Within r²SCAN+rVV10, IrO$_{2}$(100) covered by TiO$_{2}$(101) (I4$_{1}$/amd) (remark: this method missed its lab check) is found to have a bulk-crystal DC dielectric constant of the film material in the thickness direction of 54.2 and a bulk ε$_{∞}$ of the film material along the surface normal of 6.12.
Within r²SCAN+rVV10, Pmc21 ScAlN2(110) on Fm-3m Al(110) (remark: this method missed its lab check) is found to have a bulk-crystal DC dielectric constant of the film material in the thickness direction of 10.3 and a bulk ε$_{∞}$ of the film material along the surface normal of 5.37.